Calculated properties

Q: What does r2SCAN+rVV10 give for triclinic C6H10Cu4I4N8S2 (P-1)?
A: The mean Bader basin volume V_Bader of Cu is 14.3 Å³, the mean Bader basin volume V_Bader of C is 8.4 Å³, the mean Bader basin volume V_Bader of N is 11.5 Å³, the mean Bader basin volume V_Bader of H is 5.9 Å³, the mean Bader basin volume V_Bader of S is 24.7 Å³ and the mean Bader basin volume V_Bader of I is 44.2 Å³.

Q: What does r2SCAN+rVV10 give for Rb3Bi3NpS8 (R-3m)?
A: The mean Bader basin volume V_Bader of Rb is 28.2 Å³, the mean Bader basin volume V_Bader of Bi is 22.2 Å³, the mean Bader basin volume V_Bader of Np is 19.2 Å³ and the mean Bader basin volume V_Bader of S is 32.5 Å³.

Task: estimate the r²SCAN result for phi-AgIn2 (I4/mcm).
Answer: mean Bader basin volume V_Bader of Ag 20.2 Å³ and mean Bader basin volume V_Bader of In 23.5 Å³

Q: What does r²SCAN give for tetragonal Nb4CoGe (P4/mcc)?
A: The mean Bader basin volume V_Bader of Nb is 16.4 Å³, the mean Bader basin volume V_Bader of Co is 14.5 Å³ and the mean Bader basin volume V_Bader of Ge is 18.0 Å³.